DFT results

CuZnTe2 (R3m) by r²SCAN+rVV10 -> stiffness matrix element C11 86.4 GPa, stiffness matrix element C12 45.8 GPa, stiffness matrix element C13 40.9 GPa, stiffness matrix element C33 91.8 GPa, stiffness matrix element C44 13.0 GPa, stiffness matrix element C14 -5.9 GPa
trigonal La₆Co₂Ir (P3̄1m) by r²SCAN+rVV10 -> stiffness matrix element C11 53.1 GPa, stiffness matrix element C12 23.7 GPa, stiffness matrix element C33 24.6 GPa, stiffness matrix element C44 4.0 GPa, stiffness matrix element C15 3.6 GPa
monoclinic Fr₃Fe₂Cl₈ (C2/m) by r²SCAN+U+rVV10 -> stiffness matrix element C46 0.8 GPa
monoclinic Sr₃InGa₃ (C2/m) by r²SCAN -> stiffness matrix element C44 31.9 GPa, stiffness matrix element C55 22.6 GPa, stiffness matrix element C66 26.6 GPa, stiffness matrix element C15 -3.5 GPa, stiffness matrix element C25 3.8 GPa, stiffness matrix element C35 -0.2 GPa
triclinic C₁₂H₁₃CdCl₂N₅ (P1̄) by r²SCAN+rVV10 -> stiffness matrix element C45 0.8 GPa, stiffness matrix element C46 -0.9 GPa, stiffness matrix element C56 -1.2 GPa
orthorhombic PrBS₃ (Pna2₁) by r²SCAN -> stiffness matrix element C44 40.1 GPa, stiffness matrix element C55 35.3 GPa, stiffness matrix element C66 28.0 GPa
monoclinic Eu₃Y(PO₄)₄ (Cm) by r²SCAN -> stiffness matrix element C46 28.4 GPa
rhombohedral BaCo₂V₂O₈ (R3̄) by r²SCAN+U -> stiffness matrix element C11 174 GPa, stiffness matrix element C12 79.2 GPa, stiffness matrix element C13 47.6 GPa, stiffness matrix element C33 70.5 GPa, stiffness matrix element C44 45.8 GPa, stiffness matrix element C14 -8.0 GPa